r2SCAN gives Al3BC3 in P63/mmc a net magnetic moment of 0.00 μB/formula unit.
r2SCAN gives hexagonal MgB2 a net magnetic moment of 0.00 μB/formula unit.
r2SCAN+rVV10 predicts that CsNaIn2Te4 in P4/nbm has a net magnetic moment of 0.00 μB/formula unit.
r2SCAN+rVV10 gives Ba2Sr2ZnTiSb2O12 in R-3 a net magnetic moment of 0.00 μB/formula unit.
r2SCAN gives Ni17AgSn4Se4 in P4mm (remark: the magnetic order is undecided) a net magnetic moment of 0.94 μB/formula unit.
r2SCAN predicts that Rb3RhH4 in I4/mmm has a net magnetic moment of 0.00 μB/formula unit.
r2SCAN gives Li5Ca3MnN6 in R3 a net magnetic moment of 0.00 μB/formula unit.
r2SCAN+D4 gives HgIBr in Pnma a net magnetic moment of 0.00 μB/formula unit.
HSE06 gives TlIF4 in C2/m a net magnetic moment of 0.00 μB/formula unit.
r2SCAN predicts that CsNa2Ba2H5Cl2 in I4/mmm has a net magnetic moment of 0.00 μB/formula unit.
r2SCAN gives LiMgSbO4 in I-42d a net magnetic moment of 0.00 μB/formula unit.
r2SCAN predicts that Ce2Mn3CoB12 in Pmm2 has a net magnetic moment of 0.00 μB/formula unit.